First-principles data

Formula  Symmetry  Functional  Remark  Result
amorphous Ge0.3As0.35Se0.35  -  r²SCAN with HSE06's shift  a learned potential made the glass  refractive index at 1550 nm 3.665
Cu1 O3 S1  C2/m  r²SCAN+rVV10 shifted to the HSE06 gap  -  refractive index n (λ → ∞) 1.99; ion-clamped dielectric constant 3.95; refractive index at 589 nm 2.15; long-wavelength refractive-index anisotropy 0.209; Δn at 589 nm 0.303; Abbe coefficient 5.0